Calculated properties

Ti5WAl2 in I4/mmm / r2SCAN / shear modulus: 68.8 GPa / Young's modulus: 176 GPa / Poisson ratio: 0.28 / density: 6.02 g/cm³ / hydrostatic bulk modulus: 134 GPa / universal anisotropy index: 0.37
junction between In0.3125Ga0.6875As0.4375Sb0.5625 and InAs, strained to GaSb (001) / HSE06 with spin–orbit coupling / electron barrier from the first layer into the second: -0.404 eV / hole barrier from the first layer into the second: 0.408 eV / calculated first layer's gap: 0.259 eV / calculated second layer's gap: 0.263 eV
Ba2ZnBi2 in Ibam, La-for-Ba substitution / DD-RSH-CAM / transition level above valence band (+1/0): 0.56 eV / transition level below conduction band (+1/0): 0.02 eV
CaSn2I6 in R-3m / G0W0 with spin-orbit coupling / calculated band gap: 2.82 eV
Sr2NiRh4Sn3 in P-4m2 / r2SCAN / energy of formation: -0.52 eV per atom
HoRhSi in Pnma / r2SCAN / colour CIELAB (L*): 73 / colour CIELAB (a*): -4 / colour CIELAB (b*): 2 / colour CIELAB (C*): 4
Na3TaS2Se2 in Fmm2 / PET-OMAD-S (machine-learned potential) / bulk modulus: 24 GPa
Y2Bi2O7 in Cm / r2SCAN / electron density of states mass: 3.6 m_e / effective density of conduction states at 300 K: 1.7e+20 per cm³ / distance to the next conduction band: 1.93 eV / hole mass: 3.3 m_e / hole density of states mass: 5.0 m_e / effective density of valence states at 300 K: 2.8e+20 per cm³
SrEuAu2Sb2 in P-3m1 / r²SCAN+rVV10 / spin polarisation of current: 23 %
AgZn2AlS4 in I-42m, calculated at 600 K / r2SCAN / lattice thermal conductivity: 1.8 W/(m K) / isotopically pure lattice thermal conductivity: 1.8 W/(m K) / lattice thermal conductivity in 100 nm grains: 1.2 W/(m K) / lattice thermal diffusivity: 0.92 mm²/s / isochoric heat capacity: 1.97 MJ/(m³ K) / heat capacity weighted anharmonic linewidth percent of frequency: 4.8
C49 ZrSi2 / r2SCAN / highest phonon energy: 57 meV
IrTe6Br3 in R-3c / derived from AMSET without the carriers' screening of phonons (r²SCAN's bands fitted to HSE06's, with spin-orbit coupling), and from the phonons' Boltzmann equation (r²SCAN+rVV10) / peak figure of merit with holes at 600 K for the lattice scaled from 300 K: 0.474
bixbyite In2O3, negative charge carriers (e⁻) / r²SCAN with spin–orbit coupling / Seebeck coefficient at 600 K (doping 1e+18 per cm³): -381 μV/K / Seebeck coefficient at 600 K (doping 1e+19 per cm³): -193 μV/K / Seebeck coefficient at 600 K (doping 1e+20 per cm³): -61 μV/K
TiCu2Al in P6_3/mmc / HSE06 (remark: doubtful: it includes the strain energy of another functional's geometry) / energy of formation: -0.23 eV per atom
Rb2KCu3Bi2 in R-3m / vdW-DF3-opt2 / volume: 30.3 Å³ per atom
Cr/O-terminated diamond(111) contact / r2SCAN / interface energy: -4.47 J/m²
GeSiO4 in I-4, at 300 K / r2SCAN / median free path (heat carriers): 21 nm / median speed (heat carriers): 3.8 km/s / median lifetime (heat carriers): 5.3 ps
NbAg2 in P6/mmm, pressure: 12 GPa / PET-OMAD-S (machine-learned potential) / volume: 15.6 Å³ per atom
LaTaO4 in P2_1/c / HSE06 / calculated band gap: 4.28 eV
Te2SO7 (010) surface in Pmn2_1, terminated by a half layer of O over S, 2 O, a half layer of O and 2 Te, from the bulk band edges / r²SCAN+rVV10 / surface electron affinity: 4.48 eV
Sb4Te3 in R-3m, pressure: 1.5 GPa / rVV10 / lowest optical phonon at the zone centre (negative if imaginary): 37.14 cm⁻¹
Y2MnNiAl4 in Amm2 / r2SCAN / electrons per atom (filled shells, Al 3p): 2.3 / band centre from the Fermi level (filled shells, Al 3p): -2.72 eV
VMnPd6 in P4/mmm, at 10 GPa / PBEsol / calculated band gap: 0.00 eV
YAu5 in F-43m / r2SCAN / volume: 19.4 Å³ per atom